DFT results

compound; symmetry; method; result
NaMnFeS3; P21/m; DFT-r2SCAN; "E_above_hull 40 meV/atom; cohesive energy E_c 3.92 eV per atom; DOS(E_F) 0.20 per eV per atom; γ_band 2.88 mJ/(mol K²); ρ 3.11 g cm⁻³"
Au2SnTe3; C2/m; r2SCAN+rVV10; "E_above_hull 120 meV/atom; cohesive energy E_c 3.13 eV per atom; DOS(E_F) 0.44 per eV per atom; γ_band 6.18 mJ/(mol K²); ρ 8.33 g cm⁻³; spin-orbit-corrected formation energy per atom -0.025 eV per atom"
hexagonal BaAgBi; P6₃/mmc, hexagonal; r2SCAN+rVV10; "E_above_hull 0.0 meV/atom; cohesive energy E_c 3.44 eV per atom; DOS(E_F) 0.004 per eV per atom; γ_band 0.027 mJ/(mol K²); ρ 7.69 g cm⁻³; spin-orbit-corrected formation energy per atom -0.773 eV per atom"
Zr3V2Ga4; Pnma; DFT-r2SCAN; "E_above_hull 20 meV/atom; cohesive energy E_c 4.76 eV per atom; DOS(E_F) 0.52 per eV per atom; γ_band 11.07 mJ/(mol K²); ρ 6.91 g cm⁻³"
Cr2Pt9Sb; P4/mmm; DFT-r2SCAN; "E_above_hull 36 meV/atom; cohesive energy E_c 5.33 eV per atom; DOS(E_F) 1.00 per eV per atom; γ_band 28.2 mJ/(mol K²); ρ 17.78 g cm⁻³; spin-orbit-corrected formation energy per atom -0.256 eV per atom"
Mg4Ta3NbN8; R-3m; DFT-r2SCAN; "E_above_hull 99 meV/atom; cohesive energy E_c 5.98 eV per atom; DOS(E_F) 0.28 per eV per atom; γ_band 10.6 mJ/(mol K²); ρ 8.44 g cm⁻³; spin-orbit-corrected formation energy per atom -1.257 eV per atom"
tetragonal YMg₂Sn; P4/mmm, tetragonal; DFT-r2SCAN; "E_above_hull 44 meV/atom; cohesive energy E_c 3.16 eV per atom; DOS(E_F) 0.31 per eV per atom; γ_band 2.96 mJ/(mol K²); ρ 4.45 g cm⁻³; spin-orbit-corrected formation energy per atom -0.464 eV per atom"
Sr2Ag4GeSb3; P-4m2; r2SCAN+rVV10; "E_above_hull 65 meV/atom; cohesive energy E_c 3.36 eV per atom; DOS(E_F) 0.24 per eV per atom; γ_band 5.7 mJ/(mol K²); ρ 7.05 g cm⁻³; spin-orbit-corrected formation energy per atom -0.458 eV per atom"
monoclinic RhPd₅Pt₄; C2/m, monoclinic; DFT-r2SCAN; "E_above_hull 10 meV/atom; cohesive energy E_c 4.89 eV per atom; DOS(E_F) 1.36 per eV per atom; γ_band 32.0 mJ/(mol K²); ρ 15.66 g cm⁻³; spin-orbit-corrected formation energy per atom -0.028 eV per atom"
orthorhombic Ba₂Pd₅Si₄; Fmmm, orthorhombic; DFT-r2SCAN; "E_above_hull 69 meV/atom; cohesive energy E_c 4.62 eV per atom; DOS(E_F) 0.42 per eV per atom; γ_band 10.9 mJ/(mol K²); ρ 6.83 g cm⁻³"
tetragonal YSeS; I4/mmm, tetragonal; DFT-r2SCAN; "E_above_hull 97 meV/atom; cohesive energy E_c 5.05 eV per atom; DOS(E_F) 0.15 per eV per atom; γ_band 1.08 mJ/(mol K²); ρ 5.17 g cm⁻³"
trigonal CuAg₄Ga₇; P-3m1, trigonal; DFT-r2SCAN; "E_above_hull 83 meV/atom; cohesive energy E_c 2.89 eV per atom; DOS(E_F) 0.27 per eV per atom; γ_band 7.7 mJ/(mol K²); ρ 8.23 g cm⁻³"
rhombohedral CsAmS₂; R-3m, rhombohedral; r2SCAN+rVV10; "E_above_hull 0.0 meV/atom; cohesive energy E_c 4.27 eV per atom; DOS(E_F) 0.58 per eV per atom; γ_band 5.52 mJ/(mol K²); ρ 6.08 g cm⁻³; spin-orbit-corrected formation energy per atom -1.919 eV per atom"
orthorhombic Sr₈Au₃In₄N₅; Immm, orthorhombic; DFT-r2SCAN; "E_above_hull 69 meV/atom; cohesive energy E_c 3.55 eV per atom; DOS(E_F) 0.15 per eV per atom; γ_band 7.2 mJ/(mol K²); ρ 6.37 g cm⁻³; spin-orbit-corrected formation energy per atom -0.644 eV per atom"
tetragonal Y₂MgAu₄Si₃; P-4m2, tetragonal; DFT-r2SCAN; "E_above_hull 52 meV/atom; cohesive energy E_c 4.42 eV per atom; DOS(E_F) 0.29 per eV per atom; γ_band 6.9 mJ/(mol K²); ρ 9.39 g cm⁻³; spin-orbit-corrected formation energy per atom -0.691 eV per atom"
monoclinic BaRhSn; P2₁/c, monoclinic; DFT-r2SCAN; "E_above_hull 0.0 meV/atom; cohesive energy E_c 4.25 eV per atom; DOS(E_F) 0.51 per eV per atom; γ_band 3.63 mJ/(mol K²); ρ 6.78 g cm⁻³; spin-orbit-corrected formation energy per atom -0.675 eV per atom"